Crystal & Space group & Case & Theory & Remark & Result \\
\hline
glassy Sb$_{27}$Ge$_8$Se$_{57}$Te$_8$ & - & - & r2SCAN with HSE06's shift & a learned potential made the glass & RI at 1550 nm 3.137 \\
orthorhombic SnBi$_2$Se$_4$ & No. 63 & - & r2SCAN+rVV10 shifted to the HSE06 gap & - & static refractive index n(0) 4.32; electronic contribution to the dielectric constant 18.6; real part of the complex refractive index at 589 nm 5.70; birefringence Δn at long wavelengths 0.744; birefringence at 589 nm 1.285; photon energy hν at the 1 per micron onset of direct absorption 1.42 eV \\
orthorhombic RuNbTa$_{14}$ & No. 65 & - & DFT (r2SCAN) & - & Ta 5d PDOS at E$_F$ (states/eV/Ta atom) 0.91; Nb 4d PDOS at E$_F$ (states/eV/Nb atom) 1.04; Ru 4d PDOS at E$_F$ (states/eV/Ru atom) 0.40 \\
orthorhombic In$_3$Pt$_2$Ti$_2$Y & No. 38 & - & DFT (r2SCAN) & - & real part of the dielectric constant at a wavelength of 633 nm 0.41; imaginary dielectric function ε$_2$(633 nm) 26 \\
Pn-3m Cu2O(110) on I-42d CuAlTe2(110) & - & - & r2SCAN+rVV10 & - & work of interfacial separation 1.13 J/m2; shortest film–substrate distance 1.79 Å; interface dipole -0.237 eV \\
glassy Si$_{0.94}$Mg$_{0.06}$O$_{0.384}$N$_{1.038}$ & - & - & r2SCAN+rVV10 & a learned potential made the glass & Cahill-Watson-Pohl minimum thermal conductivity at T = 300 K 1.5 W m-1 K-1; high-T Cahill-Watson-Pohl minimum thermal conductivity 2.1 W m-1 K-1; speed of sound (longitudinal) 9.04 km/s; shear wave velocity 5.23 km/s \\
tetragonal MoAg$_2$Te$_4$ & No. 121 & - & r2SCAN+rVV10 & - & incompressibility 23 GPa \\
monoclinic In$_3$Ir$_2$Ca$_2$ & No. 12 & - & DFT (r2SCAN) & - & width of the hyperbolic frequency range 0.00 eV; absorptive part ε$_2$ of the interband dielectric function averaged from 800 to 2500 nm 30 \\
Sr2ZnAsP & Cmc21 & at 600 K & r2SCAN+rVV10 & - & median phonon group velocity (heat-carrying modes, minimum-κ direction) 1.9 km/s; median lifetime of the phonons responsible for heat conduction along the hardest heat-flow direction 3.6 ps \\
C10H12O14Y2 & P-1 & - & r2SCAN+rVV10 & - & vib. free energy (50 K) 178 meV/atom; vib. free energy (100 K) 177 meV/atom; vib. free energy (200 K) 170 meV/atom; vib. free energy (298 K) 160 meV/atom; vib. free energy (600 K) 103 meV/atom; vib. free energy (1000 K) -13 meV/atom \\
monoclinic KCrO$_6$I & No. 14 & - & DFT (r2SCAN) & - & r2SCAN gap without SOC 2.99 eV \\
monoclinic Ga(SO$_4$)F & No. 15 & - & DFT (r2SCAN) & - & mean on-site interatomic force constant (IFC) for Ga 303 N/m; mean on-site interatomic force constant (IFC) for S 1271 N/m; mean on-site interatomic force constant (IFC) for O 396 N/m; mean on-site interatomic force constant (IFC) for F 148 N/m \\
orthorhombic SnCa$_2$N$_2$ & No. 64 & - & DFT (r2SCAN) & - & Ca 3d PDOS at E$_F$ (states/eV/Ca atom) 0.013; Sn 5s PDOS at E$_F$ (states/eV/Sn atom) 0.014; Sn 5p PDOS at E$_F$ (states/eV/Sn atom) 0.062; N 2p PDOS at E$_F$ (states/eV/N atom) 0.050 \\
Cs2SbF8 & C2/m & - & r2SCAN+SOC & - & magnetocrystalline anisotropy constant 0.0030 MJ/m³; magnetic anisotropy energy (MAE) 0.0024 meV per magnetic atom \\
monoclinic Tl$_5$NaI$_6$ & No. 12 & - & r2SCAN+rVV10 & - & formation energy from the elements -0.8 eV atom⁻¹ \\
rhombohedral IrTi$_3$Se$_6$ & No. 148 & - & DFT (r2SCAN) & - & G-modulus 53.2 GPa; elastic modulus 130 GPa; transverse contraction ratio 0.23; density 6.82 g/cm3; bulk modulus −V(∂P/∂V) 79.2 GPa; universal anisotropy index A^U 0.12 \\
Y3InO & P63/mmc & - & DFT (r2SCAN) & - & plasma energy ħω_p 2.69 eV; v$_F$,rms 3.56 ×10⁵ m/s; ρλ 26.3 ×10⁻¹⁶ Ω m²; plasma frequency along the direction where it is lowest 2.50 eV; largest intraband plasma frequency 2.79 eV; electrical resistivity times electron mean free path (ρ·λ) for transport along the best axis 24.6 ×10⁻¹⁶ Ω m² \\
orthorhombic Hg$_2$K & No. 74 & - & DFT (r2SCAN) & - & ε$_2$^inter(0.5 eV) 21; ε$_2$^inter(0.75 eV) 14; ε$_2$^inter(1 eV) 11; ε$_2$^inter(1.25 eV) 4.6; ε$_2$^inter(1.5 eV) 3.2; ε$_2$^inter(2 eV) 3.5 \\
NiCoAsO6 & P-31c & - & r2SCAN+U & - & formation energy from the elements -1.1 eV atom⁻¹ \\
monoclinic ordered Mg$_{0.2}$Cd$_{0.8}$Se$_{0.4}$Te$_{0.6}$ & No. 8 & (010) slab, 6.7 Å thin film & hybrid DFT (HSE06) & - & theoretical smallest valence-to-conduction band gap at the same k-point 2.439 eV \\
cubic VNa$_6$Br$_6$Cl$_2$ & No. 225 & - & r2SCAN+U+rVV10 & - & max. atomic-sphere spin moment m$_s$ 2.61 Bohr magnetons \\
tetragonal Ni$_4$Y$_8$Ba$_5$O$_{21}$ & No. 87 & - & r2SCAN+U & - & average QTAIM atomic volume of Ba 23.0 Å³; average QTAIM atomic volume of Y 12.1 Å³; average QTAIM atomic volume of Ni 9.6 Å³; average QTAIM atomic volume of O 13.6 Å³ \\
orthorhombic PtCoW & No. 44 & - & DFT (r2SCAN) & - & lowest zone-centre optic mode frequency (negative when imaginary) 120.0 cm-1 \\
monoclinic Na$_2$PuGeS$_4$ & No. 10 & - & DFT (r2SCAN) & - & effective mass of holes at 3° to the a-axis 0.58 m0; b-axis hole mass m$_h$,b 1.5 m0; hole eff. mass (3° from ab-plane normal) 5.6 m0 \\
monoclinic AuCl$_3$ (gold(III) chloride) & No. 14 & (001) plane strained biaxially by +3% & HSE06@PBE & - & theoretical smallest valence-to-conduction band gap at the same k-point 2.598 eV \\
tetragonal Fe$_2$USi$_2$ & No. 139 & - & DFT (r2SCAN) & - & colour parameter L* 76; CIE 1976 a* coordinate -1; color parameter b* 5; C*$_{ab}$ 5 \\
YRh4Si2 & P42/mnm & In substituting for Si, 1 in 8 & MACE-MPA-0 (machine-learned potential) & - & substitution energy E$_{sub}$ 2.1 eV \\
Ca2Rh3PdAs4 & P-4m2 & - & DFT (r2SCAN) & - & principal component of the electric field gradient at the calcium site -0.26 ×10²¹ V/m²; EFG asymmetry parameter η at the Ca site 0.45; magnitude of the Ca quadrupole coupling constant 0.253 MHz; highest NQR transition frequency for Ca 0.053 MHz \\
β-Si3N4 & P63/m & Ge on Si's site next to interstitial H & hybrid DFT (HSE06) & some electrons of Ge_Si–H_i(-3) may be the host's own & ε(1-/3-) − E$_v$ 5.52 eV; E$_c$ − ε(1-/3-) 0.26 eV \\
orthorhombic IrNi$_5$Zr$_2$ & No. 55 & - & DFT (r2SCAN) & - & absorptive part ε$_2$ of the interband dielectric function averaged from 800 to 2500 nm 21 \\
rhombohedral AlNiBi$_2$O$_6$ & No. 146 & absolute temperature 300 K & r2SCAN+U & - & wavenumber below which modes carry 50% of the heat in a polycrystal with 100 nm grains 57 cm-1; wavenumber below which modes carry 90% of the heat in a polycrystal with 100 nm grains 212 cm-1 \\
tetragonal La$_2$Te & No. 139 & - & r2SCAN+rVV10 & - & small-sphere absorption in water over the 400–700 nm range 32 μm²/μm³; small-sphere absorption in water over the 700–1350 nm range 5.4 μm²/μm³ \\